First-principles data

With PET-OMAD-S (machine-learned potential), we obtain for Ta₄IrRhAl₆ intermetallic (P-3m1, trigonal) a unit cell volume of 181.3 Å³, a number of formula units Z of 1 and a volume per atom of 15.11 Å³.
Calculations on BaCu₂Ga intermetallic (R-3m, rhombohedral) with DFT-PBE yield a volume of the conventional unit cell (hexagonal axes) of 280.1 Å³ and a number of atoms in the cell of 12.
Calculations on GaO₈RbSe₂ (P321, trigonal) with r²SCAN+rVV10 yield a unit-cell volume of 179.9 Å³, a number of formula units Z of 1 and a volume per atom of 14.99 Å³.
With PBE+U, we obtain for SrMgCoF6 (P-31c) a unit cell volume (18 atoms) of 260.3 Å³.
Calculations on scandium hafnium carbide (Sc₂HfC₂) (Immm, orthorhombic) with DFT-r2SCAN yield a volume of the unit cell (Z = 2) of 153.3 Å³.
Calculations on Rb₂MnO₄ (rubidium manganate) (Pnma, orthorhombic) with DFT-r2SCAN yield a conventional cell volume of 513.5 Å³, a number of formula units Z of 4 and a volume per atom of 18.34 Å³.
Calculations on calcium cadmium phosphide (CaCd₂P₂) (P-3m1, trigonal) with PET-OMAD-S (machine-learned potential) yield a volume of the conventional unit cell of 108.2 Å³ and a number of atoms in the cell of 5.
With DFT-r2SCAN, we obtain for barium erbium oxide (Ba₃Er₄O₉) (R32, rhombohedral) a volume of the conventional unit cell (hexagonal axes) of 793.9 Å³ and a number of atoms in the cell of 48.
With r²SCAN+rVV10, we obtain for AlOBr (Pmmn) a volume of the unit cell (Z = 2) of 98.16 Å³.
With DFT-r2SCAN, we obtain for orthorhombic magnesium germanium nitride a unit-cell volume (16 atoms) of 188.2 Å³.
Calculations on K4ZnP2 (R-3m) with DFT-r2SCAN yield a unit cell volume (hexagonal axes) of 717.1 Å³ and a number of atoms in the cell of 21.
Calculations on lithium beryllium fluoride (Li₆BeF₈) (Fm-3m, cubic) with DFT-HSE06 yield a volume of the unit cell (Z = 4) of 503.4 Å³.
With SevenNet-l3i5 (machine-learned potential), we obtain for SnZrSi2O8 (I-4m2) a volume of the unit cell (Z = 2) of 268.2 Å³ and a volume per atom of 11.18 Å³.
Calculations on GeS₃SeSn (P1, triclinic) with PBE+D3(BJ) (remark: doubtful: it relaxed to a cell whose proportions differ from the given one's by over 8%) yield a cell volume of 153.7 Å³ and a number of atoms in the cell of 6.
With PET-OMat-S (machine-learned potential), we obtain for Y₄Ru₃In intermetallic (P4/mmm, tetragonal) a cell volume (Z = 1) of 170.8 Å³.
With DFT-r2SCAN, we obtain for N₄P₂Zn (R-3, rhombohedral) a volume of the unit cell (hexagonal axes, 126 atoms) of 1331 Å³.